Within r²SCAN, Mg3CuGa3Ge2 (No. 189) is found to have a width of the hyperbolic region of 0.00 eV and an average interband ε₂ between 800 and 2500 nm of 31.
Within r²SCAN, Ni8P2S (No. 12) is found to have a width of the hyperbolic region of 0.00 eV and an average interband ε₂ between 800 and 2500 nm of 42.
Within r²SCAN, Ca2PdGe (No. 38) is found to have a width of the hyperbolic region of 0.22 eV and an average interband ε₂ between 800 and 2500 nm of 9.4.
Mg4Ag5Au (No. 12) was studied in r²SCAN, where its width of the hyperbolic region equals 0.00 eV and its average interband ε₂ between 800 and 2500 nm equals 21.